Simulation summary

Compound; Space group; Functional; Result
CuMgMn4O8; P1, no. 1; r²SCAN+U; Cu local moment -0.68 Bohr magnetons
NaCl (100) on a SrSnO3 (010) substrate; -; r²SCAN+rVV10; "work of separation 1.20 J m⁻²; shortest film–substrate distance 2.36 Å; interfacial dipole shift -0.250 eV"